{"formula": "a-Te-Ge-As (24 at.% Ge and 12 at.% As, balance Te)", "xc": "r²SCAN+rVV10", "remark": "a learned potential made the glass; this method failed its lab check; its conductivities tend to be low", "thermal conductivity at room temperature from Allen-Feldman theory [W/m-K]": 0.134, "thermal diffusivity at room temperature [mm²/s]": 0.111}